Computed values

Na2SrZnBi2 in Pmc21, No. 26
functional: HSE06
theoretical energy band gap: 0.00 eV

Zr-V-Pd compound ZrV$_{2}$Pd$_{9}$ in R-3m
functional: r2SCAN
theoretical energy band gap: 0.00 eV

RbPtPaS3 in Cmcm
functional: HSE06
theoretical energy band gap: 1.42 eV

La-Mg compound La$_{4}$Mg$_{5}$ in I4/mmm
functional: r2SCAN
theoretical energy band gap: 0.00 eV

CuSi$_{2}$N$_{3}$ in Cmc2$_{1}$
functional: HSE06
theoretical energy band gap: 3.46 eV

Mg-Ir-Cu compound Mg$_{4}$IrCu in P4/mmm, (110) surface, d$_{slab}$ = 9.1 Å
functional: HSE06
theoretical energy band gap: 0.00 eV

sodium thallium manganese chloride NaTl$_{3}$Mn$_{2}$Cl$_{9}$ in P-3m1
functional: HSE06
theoretical energy band gap: 0.00 eV

V2Cr2Al in C2/m
functional: HSE06
theoretical energy band gap: 0.00 eV